First-principles data

r²SCAN predicts that tetragonal InGa2P3 (I-4m2) ((001) in-plane biaxial strain of -1.5%) has a cell length a of 3.892 angstrom, a c lattice constant of 17.12 angstrom, a calculated density of 4.447 g/cm3, an avg. NN distance rNN of 2.388 angstrom, a minimum first-shell coordination distance d_min of Ga of 2.361 angstrom and a distance from Ga to its farthest first-shell neighbor of 2.369 angstrom.

r²SCAN predicts that Sc6CSb (R-3) has a mean density of states in a window of roughly ±0.2 eV centred on EF of 1.194 states/eV per atom.

r²SCAN predicts that tetragonal TaFe2Rh (P4/mmm) (remark: the magnetic order is undecided) has a maximum magnetic moment on an individual atom of 2.98 Bohr magnetons, a saturation magnetization of 1.11 T, an absolute spin polarisation at the Fermi level of 28 % and a magnetic energy difference ΔE = E_other − EFM (lowest-energy other order) of 0.0 meV per magnetic atom.

GW (G0W0@r2SCAN) gives triclinic KCaI2Br (P1) ((001) in-plane biaxial strain of +1%) a calculated smallest valence-to-conduction band gap at the same k-point of 6.422 eV.

r2SCAN+rVV10 gives monoclinic C14H11NO (P2_1) an average volume per atom of 9.8 A^3/atom.

r²SCAN gives monoclinic Ca2Au2Al (C2/m) a CIELAB lightness L* of 84, an a* value of 0.00, a color parameter b* of 6 and a chroma (C*ab) of 6.

r2SCAN shifted to the HSE06 gap gives rhombohedral Tl2MgSnO6 (R3) a calculated absorption threshold measured from the band-gap energy of 0.49 eV, a lowest photon energy with direct absorption coefficient α_dir ≥ 10 μm⁻¹ of 2.98 eV, a direct optical absorption coefficient α at λ = 589 nm of 0.26 per μm and a η_max of an ideal 0.5 μm thick solar cell (direct transitions only) of 13.9 %.

r²SCAN predicts that orthorhombic Sc5Au2Ga2 (Cmce) has a bulk resistivity times mean free path along the axis where the product is largest of 35.2 ×10⁻¹⁶ Ω m².

r²SCAN gives monoclinic RbAg(NO3)2 (P2_1/c) a hole effective mass along [010] of 5.5 mₑ and a hole eff. mass (a direction) of 10 mₑ.

GGA-PBEsol gives trigonal Pt2Co5Ni3 (P3m1) a magnetic moment of 1.13 μB per atom.

r²SCAN gives Li3TaO4 (P2/c) a centroid of the Li-projected phonon DOS of 347 1/cm, a centroid of the Ta-projected phonon DOS of 178 1/cm and a centroid of the O-projected phonon DOS of 449 1/cm.

r²SCAN gives rhombohedral Sr2PdAl3 (R-3m) a Pd quadrupolar coupling constant CQ (absolute value) of 48.7 MHz, a frequency of the uppermost Pd NQR line of 14.6 MHz, a zz component of the Al electric-field-gradient tensor in its principal axis system of 1.02 ×10²¹ V/m², a η of the EFG at Al of 0.03, an Al quadrupolar coupling constant CQ (absolute value) of 3.61 MHz and a frequency of the uppermost Al NQR line of 1.08 MHz.

r2SCAN+rVV10 predicts that a rhombohedral SrSn2As2(0001)/hexagonal zirconium(0001) stack has a separation work of 1.51 J/m², a shortest interfacial contact distance of 2.74 angstrom and a contact potential difference Φ(SrSn2As2) − Φ(Zr) of -0.55 eV.

r²SCAN predicts that BaZrGe2O7 (C2) has a powder SHG coefficient of 1.21 pm/V, a maximum SHG coefficient d for parallel pump and harmonic polarizations of 1.74 pm/V and a Miller coefficient of 0.074 pm/V.

r2SCAN+U predicts that trigonal CeAgMnF6 (P-31c) has a ΔE_hull of 151 meV atom⁻¹ and a calculated density of 4.86 g/cm3.

HSE predicts that hydrogen in an interstitial position in tetragonal AgCuCdSiSe4 (I-4) has a (+/-) defect level above the top of the valence band of 1.03 eV and a (+/-) defect level below the bottom of the conduction band of 0.34 eV.